Calculated properties

| Formula | Symmetry | System | Method | Volume [Å³/atom] |
|---|---|---|---|---|
| Rh$_5$Zn | P4/mmm, No. 123 | +1.6% isotropic strain within the (001) plane | rVV10 | 14.6 |
| SrAu$_2$CuSn | I$\bar{4}$m2, No. 119 | - | r2SCAN+SOC | 22.3 |